{"compound": "Mn17Fe12", "space_group": "I-43m, No. 217", "method": "r²SCAN", "remark": "not an altermagnet", "spin polarisation of the current along its most favourable direction [%]": 0.00, "maximum altermagnetic spin splitting [eV]": 0.00, "average altermagnetic (AM) splitting of opposite-spin bands [eV]": 0.000}
{"compound": "NiWO4", "space_group": "P2/c", "method": "r²SCAN", "remark": "not an altermagnet", "spin polarisation of the current along its most favourable direction [%]": 0.00, "maximum altermagnetic spin splitting [eV]": 0.00, "average altermagnetic (AM) splitting of opposite-spin bands [eV]": 0.000}